{"compound": "RbCuO", "space_group": "Cmcm", "system": "no spin", "method": "r²SCAN+U", "density [g/cm^3]": 3.89}
{"compound": "V12Ge3Sb", "space_group": "Pmmm, orthorhombic", "method": "DFT-PBEsol", "formation enthalpy [eV atom⁻¹]": -0.35}